DFT results

At the r²SCAN+rVV10 level, CaYBiSe4 in P2/m (at 300 K) shows a median vg of heat-carrying phonons along the direction of lowest κ of 1.1 km/s and a median lifetime of phonons carrying heat along the worst-conducting direction of 18 ps.
At the r²SCAN+rVV10 level, CuPdF4 in P21/c, monoclinic (at 300 K) shows a median vg of heat-carrying phonons along the direction of lowest κ of 1.2 km/s and a median lifetime of phonons carrying heat along the worst-conducting direction of 6.6 ps.
According to r2SCAN, Ca2ZnSnO5 in Cmc21, orthorhombic (at 600 K) has a median vg of heat-carrying phonons along the direction of lowest κ of 1.9 km/s and a median lifetime of phonons carrying heat along the worst-conducting direction of 2.4 ps.
At the r²SCAN+rVV10 level, Rb2MnCrS4 in Fddd, orthorhombic (at 300 K) shows a median vg of heat-carrying phonons along the direction of lowest κ of 1.2 km/s and a median lifetime of phonons carrying heat along the worst-conducting direction of 11 ps.